When RuTeSe (space group Pca21) is calculated with HSE06 with spin-orbit coupling, the HSE06 band gap including spin-orbit coupling is 0.86 eV, the spin splitting at the top of the valence band with the HSE06 hybrid functional is 95 meV, the CBM spin splitting (HSE06) is 0.000 meV, the linear spin-splitting coefficient at the conduction band minimum (HSE06) is 0.11 eV Å, the Rashba-like share of the spin pattern at the bottom of the conduction band (HSE06 hybrid functional) is 14 % and the HSE06 single-axis weight of the spin polarisation at the bottom of the conduction band is 84 %.